Computed values

Q: What does G₀W₀@r2SCAN, before the exciton give for K2TeO4 (potassium tellurate) in P2_1/c?
A: The computed QP gap Eg (G₀W₀, no e–h interaction) is 5.22 eV.